| Compound | Space group | Theory | Result |
|---|---|---|---|
| strontium manganese palladium oxide Sr4MnPdO8 | Cmmm, no. 65 | r2SCAN+U | magnetization 0.20 T; P(EF) -51 % |
| PdFr5O2Se | P4/mmm, no. 123 | r2SCAN+rVV10 | magnetization 0.034 T; P(EF) -100 % |
| EuBe13 intermetallic | Fm-3c, no. 226 | r2SCAN | magnetization 0.60 T; P(EF) 57 % |
| V2Rh3Pt3 intermetallic | P-6m2, no. 187 | r2SCAN | magnetization 0.015 T; P(EF) 16 % |
| ZrMnPt6 intermetallic | P4/mmm, no. 123 | r2SCAN | magnetization 0.46 T; P(EF) 2 % |
| sodium manganese molybdenum fluoride NaMnMoF6 | P-31c, no. 163 | r2SCAN+U | magnetization 0.75 T |
| MnAl2Sb2P6O24 | P2_1/c, no. 14 | r2SCAN+U | magnetization 0.14 T |
| potassium thallium neptunium chloride KTl2NpCl8 | P2/m, no. 10 | r2SCAN+rVV10 | magnetization 0.060 T; P(EF) 29 % |
| Ga2CuSeS3 | P1, no. 1 | r2SCAN | magnetization 0.074 T; P(EF) -67 % |
| C10H8Br2CuN2 | C2/c | r2SCAN+rVV10 | magnetization 0.045 T |
| Ni4Pt3Zn | C2 | r2SCAN | magnetization 0.41 T; P(EF) -67 % |
| rubidium zinc neptunium oxide Rb2ZnNp3O12 | C2/m, no. 12 | r2SCAN+U | magnetization 0.037 T |
| ScZr5Ru4 | P4/mmm | r2SCAN | magnetization 0.16 T; P(EF) 10 % |
| CoNiPt | Imm2 | r2SCAN | magnetization 0.97 T; P(EF) -59 % |
| yttrium chromium silver carbide Y2CrAgC | P4/mmm, no. 123 | r2SCAN | magnetization 0.30 T; P(EF) 11 % |
| NiPd12Zn3 intermetallic | P4/mmm, no. 123 | r2SCAN | magnetization 0.12 T |
| potassium cobalt vanadium sulfide KCoVS3 | P2_1/m, no. 11 | r2SCAN | magnetization 0.095 T; P(EF) -34 % |
| Sc2C | P-31m | r2SCAN | magnetization 0.024 T; P(EF) 11 % |
| iron germanide Fe5Ge | P-3m1, no. 164 | r2SCAN | magnetization 2.09 T; P(EF) -47 % |
| CsRu2O8 | R-3m | r2SCAN | magnetization 0.057 T; P(EF) 100 % |
| Co3Ni intermetallic | Pmm2, no. 25 | r2SCAN | magnetization 1.66 T; P(EF) -68 % |
| scandium aluminum nitride Sc6Al2N | Fm-3m, no. 225 | r2SCAN | magnetization 0.055 T; P(EF) 2 % |
| zinc nickel oxide ZnNi2O4 | I4_1/amd, no. 141 | r2SCAN+U | magnetization 0.34 T |
| yttrium iron silicide Y2Fe5Si4 | Fmmm, no. 69 | r2SCAN | magnetization 0.17 T; P(EF) 10 % |
| Ti2Sc2Ge2C | I4/mmm, no. 139 | r2SCAN | magnetization 0.16 T; P(EF) 11 % |
| Co5Ni3 intermetallic | I-4m2, no. 119 | r2SCAN | magnetization 1.55 T; P(EF) -64 % |
| CaAmV2O8 | I-4m2 | r2SCAN | magnetization 0.36 T |
| Rb3Pa2H2O5 | I4/mmm | r2SCAN | magnetization 0.050 T; P(EF) 100 % |
| lithium barium molybdenum oxide LiBa3Mo2O9 | P-3m1, no. 164 | r2SCAN+U | magnetization 0.058 T; P(EF) 100 % |
| cesium cerium protactinium selenide Cs3CePa3Se8 | R-3m, no. 166 | r2SCAN+rVV10 | magnetization 0.13 T; P(EF) 100 % |
| cobalt vanadium silicide Co2VSi | Fm-3m, no. 225 | r2SCAN | magnetization 0.78 T; P(EF) 100 % |
| gadolinium osmium boride Gd2OsB6 | Pbam, no. 55 | r2SCAN | magnetization 1.66 T; P(EF) 64 % |